Heusler InPd2Er / r2SCAN meta-GGA / average Bader volume of Er 14.5 Å3 / average Bader volume of Pd 20.9 Å3 / average Bader volume of In 18.7 Å3
La2Ga2Al5 in P4/mmm / r2SCAN meta-GGA / average Bader volume of La 22.8 Å3 / average Bader volume of Ga 25.8 Å3 / average Bader volume of Al 18.5 Å3
C19H15NO2S in P-1 / r2SCAN+rVV10 / average Bader volume of C 10.8 Å3 / average Bader volume of H 6.9 Å3 / average Bader volume of O 18.7 Å3 / average Bader volume of N 11.6 Å3 / average Bader volume of S 5.8 Å3
TiPdSe2 in P21/c / r2SCAN+rVV10 / average Bader volume of Pd 18.6 Å3 / average Bader volume of Ti 9.9 Å3 / average Bader volume of Se 28.9 Å3
GeTeSe in Immm / r2SCAN+rVV10 / average Bader volume of Ge 17.9 Å3 / average Bader volume of Te 37.9 Å3 / average Bader volume of Se 34.2 Å3
RhPdCsF6 in Imma / r2SCAN meta-GGA / average Bader volume of Cs 39.0 Å3 / average Bader volume of Pd 14.9 Å3 / average Bader volume of Rh 12.2 Å3 / average Bader volume of F 14.4 Å3
Rh3Sr2 in Cmce / r2SCAN meta-GGA / average Bader volume of Sr 19.0 Å3 / average Bader volume of Rh 24.7 Å3
Pt2MgSc2Y in P-3m1 / r2SCAN meta-GGA / average Bader volume of Y 16.6 Å3 / average Bader volume of Sc 11.7 Å3 / average Bader volume of Mg 7.0 Å3 / average Bader volume of Pt 37.8 Å3
InAuNa2I6 in R3 / r2SCAN+rVV10 / average Bader volume of Na 10.1 Å3 / average Bader volume of Au 31.2 Å3 / average Bader volume of In 18.2 Å3 / average Bader volume of I 48.1 Å3
AgPtO3 in R-3 / r2SCAN meta-GGA / average Bader volume of Ag 16.4 Å3 / average Bader volume of Pt 12.2 Å3 / average Bader volume of O 11.5 Å3
UCs4Ge8O20 in P21/c / r2SCAN+U / average Bader volume of Cs 38.3 Å3 / average Bader volume of U 17.2 Å3 / average Bader volume of Ge 7.7 Å3 / average Bader volume of O 16.9 Å3
Bi3RhSr in Pmn21 / r2SCAN+rVV10 / average Bader volume of Sr 20.5 Å3 / average Bader volume of Rh 22.9 Å3 / average Bader volume of Bi 33.2 Å3